tetragonal In₄PAsBi₂ in P4̄2m, no. 111; PET-OMAD-S (machine-learned potential); volume of the unit cell: 255.5 Å³; number of formula units Z: 1; volume per atom: 31.94 Å³